We ran r²SCAN on RhPbTeO6 [P-31c] and found that its Curie Weiss temperature is 109 K.
We ran HSE06 on Co3In2Ge [Cmmm] (remark: without LO-TO splitting) and found that its highest zone-center phonon is 313 cm-1.
When NbAl7 [P2/m] is calculated with GGA-PBEsol (remark: doubtful), the electron-phonon coupling constant λ is 0.534.
We ran HSE06 on Zn4Hg2S3Se3 [P3m1] and found that its lowest optical phonon at the zone centre (negative if imaginary) is 23.39 cm⁻¹.
When Zr4SiC2(0001) [P63/mmc] is calculated with r²SCAN, the work function is 4.49 eV.
We ran r2SCAN+rVV10 on WSrO4(100) [P21/c] and found that its surface energy is 0.53 J/m2.
When Au2Pt5Zr [Fmmm] is calculated with r²SCAN, the states at Fermi level with spin-orbit coupling is 0.42 per eV per atom.
When SnRh2Ba2Si [P4mm] is calculated with r2SCAN+rVV10, the calculated band gap with spin-orbit coupling is 0.00 eV.
When VHf2Se6 [P-31m] is calculated with BEEF-vdW, the magnetic moment is 0.12 μB/atom.
We ran MACE-MPA-0 (machine-learned potential) on PtNi2Si [I4/mcm] and found that its shear modulus (Hill average) is 78.19 GPa, its Young's modulus (Hill average) is 208.0 GPa, its elastic constant C11 is 319.6 GPa, its elastic constant C12 is 128.6 GPa, its elastic constant C13 is 150.3 GPa and its elastic constant C33 is 344.7 GPa.
We ran r²SCAN on CuAsF7 [Imma] and found that its rms displacement at 298 K (Cu, a) is 0.084 Å, its rms displacement at 298 K (Cu, b) is 0.127 Å, its rms displacement at 298 K (Cu, c) is 0.141 Å, its rms displacement at 298 K (As, a) is 0.116 Å, its rms displacement at 298 K (As, b) is 0.138 Å and its rms displacement at 298 K (As, c) is 0.154 Å.
We ran SevenNet-0 (machine-learned potential) on Fe2LiIO6 [R3] (in the LiNi2IO6 lattice) and found that its lowest optical phonon at the zone centre (negative if imaginary) is 52.16 cm⁻¹.